Simulation summary

Formula  Space group  Theory  Total magnetic moment per atom [μB per atom]
TlV3S5  C2/m  r²SCAN  0.22